Computed values

Crystal, Space group, System, Method, Result
Co3Ir, Pmmn, -, r²SCAN, reflectivity for light of wavelength 450 nm 67 %; reflectivity for light of wavelength 550 nm 66 %; reflectivity for light of wavelength 633 nm 65 %; reflectivity for light of wavelength 650 nm 65 %
Hf2ZrGa4, I4/mmm, -, r²SCAN, D(EF) with spin-orbit interaction 0.49 per eV per atom
ReVTe4, Cm, at a pressure of 4 GPa, r²SCAN+rVV10, density of electronic states g(E) within roughly 0.2 eV on either side of the Fermi level 0.414 states/eV per atom
RhW2Ta3, P4/mmm, -, r²SCAN, W-site Vzz 7.43 ×10²¹ V/m²; EFG asymmetry parameter η at the W site 0.00; Rh-site Vzz -8.95 ×10²¹ V/m²; EFG asymmetry parameter η at the Rh site 0.00